[r2SCAN with spin–orbit coupling] cubic Cr2FeAl [F-43m]: orbital moment of Fe for a-axis magnetisation = 0.040 Bohr magnetons, orbital moment of Al for a-axis magnetisation = -0.003 Bohr magnetons
[r2SCAN with spin–orbit coupling] Co3SnB [Pm-3m]: orbital moment of Co for a-axis magnetisation = 0.018 Bohr magnetons
[r2SCAN with spin–orbit coupling] tetragonal FrK2CoO2 [I4/mmm]: orbital moment of Co for a-axis magnetisation = 0.064 Bohr magnetons
[r2SCAN with spin–orbit coupling] BaCoV2O8 [P-3]: orbital moment per Co atom (M ∥ c) = 0.015 Bohr magnetons, orbital moment of Co for a-axis magnetisation = 0.049 Bohr magnetons
[r2SCAN with spin–orbit coupling] cubic AuTi2S4 [Fd-3m]: orbital moment of Au for a-axis magnetisation = 0.008 Bohr magnetons, orbital moment of Ti for a-axis magnetisation = -0.005 Bohr magnetons
[r2SCAN with spin–orbit coupling] rhombohedral CaSc2Ni9 [R-3m]: orbital moment per Sc atom (M ∥ c) = -0.002 Bohr magnetons, orbital moment of Sc for a-axis magnetisation = -0.003 Bohr magnetons
[r2SCAN with spin–orbit coupling] NiPt6Cu [P4/mmm]: orbital moment per Ni atom (M ∥ c) = 0.031 Bohr magnetons, orbital moment of Ni for a-axis magnetisation = 0.022 Bohr magnetons
[r2SCAN with spin–orbit coupling] tetragonal Ti4FeCo [P4/mmm]: orbital moment per Co atom (M ∥ c) = 0.038 Bohr magnetons, orbital moment of Co for a-axis magnetisation = 0.037 Bohr magnetons
[r2SCAN with spin–orbit coupling] half-Heusler MnCoSb: orbital moment of Mn for a-axis magnetisation = 0.020 Bohr magnetons, orbital moment of Co for a-axis magnetisation = 0.074 Bohr magnetons
[r2SCAN with spin–orbit coupling] tetragonal Zr2CoAg [P4/mmm]: orbital moment per Zr atom (M ∥ c) = -0.001 Bohr magnetons, orbital moment per Co atom (M ∥ c) = 0.056 Bohr magnetons, Co orbital magnetic moment (spin quantization axis along b) = 0.053 Bohr magnetons
[r2SCAN with spin–orbit coupling] tetragonal BiCrSnO6 [P4_2nm]: orbital moment of Cr for a-axis magnetisation = -0.034 Bohr magnetons
[r2SCAN with spin–orbit coupling] monoclinic FeCo2Pd6 [C2/m]: Co orbital magnetic moment (spin quantization axis along b) = 0.067 Bohr magnetons
[r2SCAN with spin–orbit coupling] tetragonal MnPt2Au [P4/mmm]: orbital moment per Au atom (M ∥ c) = 0.017 Bohr magnetons, orbital moment of Au for a-axis magnetisation = 0.016 Bohr magnetons
[r2SCAN with spin–orbit coupling] FeRuIrAl [F-43m]: orbital moment of Fe for a-axis magnetisation = 0.072 Bohr magnetons, orbital moment of Ru for a-axis magnetisation = 0.014 Bohr magnetons, orbital moment of Ir for a-axis magnetisation = 0.015 Bohr magnetons
[r2SCAN with spin–orbit coupling] tetragonal VCr4Al [P4/mmm]: orbital moment per V atom (M ∥ c) = -0.026 Bohr magnetons, orbital moment of V for a-axis magnetisation = -0.020 Bohr magnetons
[r2SCAN with spin–orbit coupling] rhombohedral Ti4VTe8 [R-3m]: orbital moment per V atom (M ∥ c) = -0.015 Bohr magnetons, orbital moment of V for a-axis magnetisation = 0.001 Bohr magnetons